Simulation summary

crystal & space group & functional & result \\
\hline
TiPt$_7$Si$_2$ & I4/mmm, No. 139 & r²SCAN & conventional cell volume 305.6 Å³; number of atoms in the cell 20 \\
NaNb$_6$Ge$_6$Sb$_6$ & P4/nmm, No. 129 & r²SCAN & cell volume (Z = 2) 760.0 Å³ \\
HfTi$_3$CN$_3$ & Pm$\bar{3}$m, No. 221 & HSE03 & unit cell volume 81.00 Å³; number of formula units Z 1 \\
SrSnO$_3$ (strontium stannate) & Imma, No. 74 & r²SCAN & cell volume (20 atoms) 266.7 Å³ \\
Mg$_2$Sn$_2$PAs$_3$ & C2, No. 5 & r²SCAN & cell volume 431.4 Å³; number of atoms in the cell 16; volume per atom 26.96 Å³ \\
Ca$_2$Si (dicalcium silicide) & Fm$\bar{3}$m, No. 225 & r²SCAN & unit cell volume (12 atoms) 366.2 Å³ \\
LiSn$_3$I$_8$ & R$\bar{3}$m, No. 166 & r2SCAN+rVV10 & cell volume V (hexagonal axes) 1356 Å³; number of formula units Z 3 \\
ReMoS$_3$Te & P3m1, No. 156 & r2SCAN+D3(BJ)-ATM & conventional cell volume 116.3 Å³; number of atoms in the cell 6; volume per atom 19.39 Å³ \\
Sn$_2$PbO$_6$ & Cm, No. 8 & WC & volume of the conventional unit cell (18 atoms) 244.6 Å³ \\
Fe₄TmGe₂ & P4₂/mnm & r²SCAN & unit cell volume 208.7 Å³; number of formula units Z 2; volume per atom 14.91 Å³ \\
half-Heusler LiMgSb & F$\bar{4}$3m, No. 216 & HSE & volume of the conventional unit cell 290.5 Å³; number of formula units Z 4 \\
Ca$_3$YV$_4$O$_{12}$ & Pm, No. 6 & r²SCAN & cell volume V (Z = 1) 215.8 Å³ \\
V$_3$Mn & P4/mmm, No. 123 & DFT-LDA & cell volume V 47.21 Å³; number of formula units Z 1 \\
HfSiO$_4$ (hafnium silicate) & P2$_1$, No. 4 & SevenNet-0 (machine-learned potential) & conventional cell volume 516.9 Å³; number of formula units Z 4 \\
EuFeCoP$_2$ & I$\bar{4}$m2, No. 119 & GGA-PBEsol & unit-cell volume 145.8 Å³; number of formula units Z 2; volume per atom 14.58 Å³ \\
AgSmSe$_2$ & R$\bar{3}$m, No. 166 & GGA-PBEsol & unit cell volume (hexagonal axes) 279.3 Å³; number of formula units Z 3 \\